Formula, Symmetry, Method, Result
NaCd2Zn2As3, "R-3m, no. 166", r²SCAN, elastic constant (C11) 116 GPa; elastic constant (C12) 38.0 GPa; elastic constant (C13) 19.0 GPa; elastic constant (C33) 56.9 GPa; elastic constant (C44) 15.1 GPa; elastic constant (C14) 1.4 GPa
ZnSn2Se4, "C2, no. 5", r2SCAN+rVV10 and r2SCAN, elastic constant (C44) 10.1 GPa; elastic constant (C55) 12.2 GPa; elastic constant (C66) 21.0 GPa; elastic constant (C15) 2.0 GPa; elastic constant (C25) -2.6 GPa; elastic constant (C35) 1.1 GPa
La8CuAl2, "C2/m, no. 12", r²SCAN, elastic constant (C11) 48.9 GPa; elastic constant (C12) 29.8 GPa; elastic constant (C13) 22.3 GPa; elastic constant (C22) 65.3 GPa; elastic constant (C23) 33.1 GPa; elastic constant (C33) 57.3 GPa
Y2CuSi2, "C2/m, no. 12", r²SCAN, elastic constant (C46) 4.0 GPa
Pb3P4O13, "P-1, no. 2", r²SCAN, elastic constant (C11) 101 GPa; elastic constant (C12) 37.8 GPa; elastic constant (C13) 41.9 GPa; elastic constant (C22) 87.3 GPa; elastic constant (C23) 43.1 GPa; elastic constant (C33) 103 GPa
SrSn3S4, "Pm, no. 6", r2SCAN+rVV10, elastic constant (C44) 39.6 GPa; elastic constant (C55) 16.5 GPa; elastic constant (C66) 29.6 GPa; elastic constant (C15) -11.2 GPa; elastic constant (C25) 8.0 GPa; elastic constant (C35) 4.5 GPa
Hf2GeC, P63/mmc, r²SCAN, elastic constant (C11) 287 GPa; elastic constant (C12) 81.6 GPa; elastic constant (C13) 115 GPa; elastic constant (C33) 293 GPa; elastic constant (C44) 116 GPa
C14H12ClNO, "Pc, no. 7", r2SCAN+rVV10, elastic constant (C11) 43.0 GPa; elastic constant (C12) 3.3 GPa; elastic constant (C13) 7.0 GPa; elastic constant (C22) 17.6 GPa; elastic constant (C23) 9.2 GPa; elastic constant (C33) 18.3 GPa
PuTcB2, "Pnma, no. 62", r²SCAN, elastic constant (C44) 123 GPa; elastic constant (C55) 88.5 GPa; elastic constant (C66) 113 GPa
Ba2InSi, "Amm2, no. 38", r²SCAN, elastic constant (C44) 16.0 GPa; elastic constant (C55) 13.0 GPa; elastic constant (C66) 28.5 GPa
Ca2B2O5, P212121, r²SCAN, elastic constant (C44) 50.5 GPa; elastic constant (C55) 33.9 GPa; elastic constant (C66) 34.5 GPa
La2AuGaTe5, Cmc21, r2SCAN+rVV10, elastic constant (C44) 15.8 GPa; elastic constant (C55) 25.2 GPa; elastic constant (C66) 27.9 GPa
Sr5FeMo4O15, "P1, no. 1", r2SCAN+U, elastic constant (C45) -1.2 GPa; elastic constant (C46) 0.7 GPa; elastic constant (C56) -17.8 GPa
IrAsTe, P213, r²SCAN, elastic constant (C11) 326 GPa; elastic constant (C12) 65.0 GPa; elastic constant (C44) 86.8 GPa
C4H6O6Zn, "P21/c, no. 14", r2SCAN+rVV10, elastic constant (C11) 53.7 GPa; elastic constant (C12) 13.4 GPa; elastic constant (C13) 21.8 GPa; elastic constant (C22) 52.1 GPa; elastic constant (C23) 34.4 GPa; elastic constant (C33) 233 GPa
Tl2BaTe2, "R-3m, no. 166", r2SCAN+rVV10, elastic constant (C11) 48.2 GPa; elastic constant (C12) 15.0 GPa; elastic constant (C13) 19.8 GPa; elastic constant (C33) 28.4 GPa; elastic constant (C44) 23.6 GPa; elastic constant (C14) -12.2 GPa
YRhCu, Cmcm, r²SCAN, elastic constant (C44) 30.0 GPa; elastic constant (C55) 68.6 GPa; elastic constant (C66) 37.4 GPa
TiAgGa2, "P4/mmm, no. 123", r²SCAN, elastic constant (C11) 174 GPa; elastic constant (C12) 91.5 GPa; elastic constant (C13) 86.2 GPa; elastic constant (C33) 180 GPa; elastic constant (C44) 61.6 GPa; elastic constant (C66) 69.6 GPa
GdRh, "Pm-3m, no. 221", r²SCAN, elastic constant (C11) 156 GPa; elastic constant (C12) 85.6 GPa; elastic constant (C44) 31.4 GPa
Ca2TiWO6, "P-1, no. 2", r2SCAN+U, elastic constant (C45) -0.9 GPa; elastic constant (C46) -0.1 GPa; elastic constant (C56) -9.8 GPa
Sc2Te3, "R-3, no. 148", r2SCAN+rVV10, elastic constant (C15) 1.7 GPa
RbAcPdO3, "C2/m, no. 12", r²SCAN, elastic constant (C11) 168 GPa; elastic constant (C12) 50.5 GPa; elastic constant (C13) 38.2 GPa; elastic constant (C22) 215 GPa; elastic constant (C23) 36.7 GPa; elastic constant (C33) 79.7 GPa
C16H11N3, P-1, r2SCAN+rVV10, elastic constant (C44) 4.3 GPa; elastic constant (C55) 9.4 GPa; elastic constant (C66) 5.4 GPa; elastic constant (C14) -1.3 GPa; elastic constant (C15) -1.7 GPa; elastic constant (C16) 3.2 GPa
Y2ScIn3, "P4/mmm, no. 123", r²SCAN, elastic constant (C11) 73.2 GPa; elastic constant (C12) 59.6 GPa; elastic constant (C13) 57.4 GPa; elastic constant (C33) 80.2 GPa; elastic constant (C44) 52.4 GPa; elastic constant (C66) 50.6 GPa
YBiO3, "Pnma, no. 62", r²SCAN, elastic constant (C44) 72.2 GPa; elastic constant (C55) 50.4 GPa; elastic constant (C66) 54.7 GPa
Y12Fe6Bi, "Im-3, no. 204", r²SCAN, elastic constant (C11) 79.3 GPa; elastic constant (C12) 39.5 GPa; elastic constant (C44) 27.4 GPa
EuBr3·6H2O, "P2/c, no. 13", r2SCAN+rVV10, elastic constant (C46) 0.7 GPa
Tm(SeO3)Cl, "Pnma, no. 62", r²SCAN, elastic constant (C11) 41.5 GPa; elastic constant (C12) 13.8 GPa; elastic constant (C13) 41.3 GPa; elastic constant (C22) 180 GPa; elastic constant (C23) 29.1 GPa; elastic constant (C33) 127 GPa
CaRhPdGa2, "I-4m2, no. 119", r²SCAN, elastic constant (C11) 139 GPa; elastic constant (C12) 78.5 GPa; elastic constant (C13) 72.7 GPa; elastic constant (C33) 140 GPa; elastic constant (C44) 41.7 GPa; elastic constant (C66) 64.6 GPa
KBiP2S6, P21, r²SCAN, elastic constant (C46) 1.6 GPa
TaFeB3, "Cmcm, no. 63", r²SCAN, elastic constant (C11) 472 GPa; elastic constant (C12) 135 GPa; elastic constant (C13) 153 GPa; elastic constant (C22) 562 GPa; elastic constant (C23) 102 GPa; elastic constant (C33) 614 GPa
ordered TaGa1.5Al0.5, "C2/m, no. 12", r²SCAN, elastic constant (C46) 5.0 GPa